Within r2SCAN, Zn3Al3SbAs2Se3 (Cm) is found to have a unit cell volume of 572.8 Å³ and a number of formula units Z of 2. Within r2SCAN, Nb2CuAl3 (R-3m) is found to have a unit cell volume (hexagonal axes, Z = 3) of 271.3 Å³. Within revPBE, wurtzite ZnTe (P63mc) is found to have a unit cell volume of 121.0 Å³ and a number of formula units Z of 2. Mg2CdZnTe4 (Cm) was studied in MACE-MPA-0+D3(BJ) (machine-learned potential), where its unit cell volume equals 521.3 Å³ and its number of formula units Z equals 2. PbSnSe2 (P4/nmm) was studied in PET-OMat-S (machine-learned potential), where its unit cell volume equals 231.5 Å³ and its number of formula units Z equals 2. Within r2SCAN, AgAuZnSiTe4 (I-4) is found to have a unit cell volume (Z = 2) of 473.9 Å³. VNb2C2 (Immm) was studied in HSE06, where its unit cell volume equals 119.4 Å³ and its number of atoms in the cell equals 10. HfGeO4 (P1) was studied in r2SCAN, where its unit cell volume (Z = 12) equals 747.4 Å³. Within r2SCAN+rVV10, tetragonal CaO2 (I4/mmm) is found to have a unit cell volume of 70.65 Å³ and a number of formula units Z of 2. As (C2/m) was studied in PBE+D3, where its unit cell volume equals 40.24 Å³ and its number of atoms in the cell equals 2. LuSnSbO6 (P21/c) was studied in r2SCAN, where its unit cell volume (Z = 4) equals 442.1 Å³. PtPdTe3S (P3m1) was studied in rev-vdW-DF2, where its unit cell volume equals 142.3 Å³ and its number of atoms in the cell equals 6. Within r2SCAN+U, Ba16LaCu7TaTe7O48 (Cmmm) is found to have a unit cell volume (Z = 2) of 2242 Å³. Within r2SCAN, Pr3Re2O9 (P-1) is found to have a unit cell volume (28 atoms) of 380.8 Å³. SrPbRu2O6 (Imm2) was studied in MACE-MPA-0 (machine-learned potential), where its unit cell volume equals 254.2 Å³ and its number of atoms in the cell equals 20. Within r2SCAN, ThAl2 (P6/mmm) is found to have a unit cell volume (Z = 1) of 70.35 Å³ and a volume per atom of 23.45 Å³. Within PBEsol, In2Al2SeS5 (C2) is found to have a unit cell volume of 400.2 Å³ and a number of formula units Z of 2. Within PBE, CoPtNiAl3 (P4mm) is found to have a unit cell volume of 76.88 Å³ and a number of formula units Z of 1. Within PET-OMat-S+D3(BJ) (machine-learned potential), Bi2S2Te (C2/m) is found to have a unit cell volume of 280.2 Å³, a number of formula units Z of 2 and a volume per atom of 28.02 Å³. Within r2SCAN, A-type Gd2O3 is found to have a unit cell volume (5 atoms) of 70.95 Å³. AlO(OH) (P63mc) was studied in r2SCAN+rVV10, where its unit cell volume equals 62.40 Å³, its number of atoms in the cell equals 8 and its volume per atom equals 7.800 Å³. Within rigid-ion Morse (force field), ordered Mg0.25Zn0.75O (C2/m) is found to have a unit cell volume (32 atoms) of 392.3 Å³. Within r2SCAN+rVV10, BiHg3Se4Br (P63mc) is found to have a unit cell volume of 508.7 Å³, a number of formula units Z of 2 and a volume per atom of 28.26 Å³. Within r2SCAN, Mn9Si7N16 (P-4) is found to have a unit cell volume of 340.2 Å³, a number of formula units Z of 1 and a volume per atom of 10.63 Å³. Within PBEsol, InGaAlAs3 (I4mm) is found to have a unit cell volume of 255.2 Å³ and a number of formula units Z of 2. SrInF5 (C2/c) was studied in r2SCAN+rVV10, where its unit cell volume (Z = 4) equals 351.4 Å³ and its volume per atom equals 12.55 Å³. Within PBE, Co2CS (Pmn21) is found to have a unit cell volume (8 atoms) of 88.60 Å³. Within PBEsol, NbSiC2 (P3m1) is found to have a unit cell volume (20 atoms) of 243.0 Å³ and a volume per atom of 12.15 Å³. Fe2ReIn (Cmcm) was studied in r2SCAN, where its unit cell volume (64 atoms) equals 1029 Å³ and its volume per atom equals 16.08 Å³. MnCoB4 (Pmm2) was studied in PBEsol, where its unit cell volume equals 45.79 Å³ and its number of formula units Z equals 1. Within MACE-MPA-0 (machine-learned potential), ScYAl2O6 (Imm2) is found to have a unit cell volume of 201.8 Å³ and a number of atoms in the cell of 20. Within r2SCAN, V5Mo3 (Cmmm) is found to have a unit cell volume of 225.5 Å³ and a number of formula units Z of 2.